Simulation summary

[the study of a defect in DD-RSH-CAM (with r2SCAN's lattice and size correction)] Li4Ta3NbO12 (space group R3, rhombohedral), W-on-Ta substitution: acceptor charge transition level (CTL) of the defect above E_V in DD-RSH-CAM = 4.89 eV
[the study of a defect in DD-RSH-CAM (with r2SCAN+rVV10's lattice and size correction)] TlIn5GaO9F3 (space group P1), F vacancy: acceptor charge transition level (CTL) of the defect above E_V in DD-RSH-CAM = 3.65 eV, DD-RSH-CAM energy separation between the deepest fluorine vacancy level and the closer band edge = 0.16 eV, E_C − E_D (DD-RSH-CAM) = 0.16 eV